Simulation summary

r2SCAN predicts that TiInNi2O6 [R3] has a magnetic moment of 0.3 μB/atom.